DFT results

Rh4LuB4 (P42/nmc) / PBE / ρ: 10.00 g cm⁻³ / decomposition energy ΔEd (compound minus competing phases): 16 meV atom⁻¹ / cohesive energy per atom: 6.35 eV per atom / N(EF): 0.47 per eV per atom
CoCs4S2I2 (Immm) / r2SCAN+rVV10 / ρ: 4.13 g cm⁻³ / decomposition energy ΔEd (compound minus competing phases): 53 meV atom⁻¹ / cohesive energy per atom: 3.25 eV per atom
sodium oxide (Fm-3m) / r2SCAN+rVV10 / ρ: 2.50 g cm⁻³ / decomposition energy ΔEd (compound minus competing phases): -392 meV atom⁻¹ / cohesive energy per atom: 3.09 eV per atom; vs observed: density = 2.39 g/cm³ (fluorite, X-ray), cohesive energy = 879.04 kJ/mol, or 3.0369 eV per atom (atomization enthalpy from thermochemical formation enthalpies)
Ta2NiRu (Fm-3m) / r2SCAN / ρ: 14.36 g cm⁻³ / cohesive energy per atom: 6.88 eV per atom / N(EF): 1.00 per eV per atom